Within r2SCAN, CaTaGe (P4/nmm) is found to have a G of 43.0 GPa, a Young's modulus of elasticity of 107 GPa, a ν of 0.24, a D_calc of 7.40 g/cm³, an incompressibility K of 67.1 GPa and a universal anisotropy factor A_U of 1.8.

Within r2SCAN, La5In (Cmmm) is found to have a G of 16.7 GPa, a Young's modulus of elasticity of 41.8 GPa, a ν of 0.25, a D_calc of 6.56 g/cm³, an incompressibility K of 27.5 GPa and a universal anisotropy factor A_U of 0.88.

Within r2SCAN, B2 PdAl (Pm-3m) is found to have a G of 60.1 GPa, a Young's modulus of elasticity of 161 GPa, a ν of 0.34, a D_calc of 7.80 g/cm³, an incompressibility K of 172 GPa and a universal anisotropy factor A_U of 1.6. Experimentally, it has a density of 7.812 g/cm³ (cubic, phase stable above 1128 K, X-ray).

Within r2SCAN, LuAu3O6 (C2/m) is found to have a G of 27 GPa and a Young's modulus of elasticity of 70 GPa.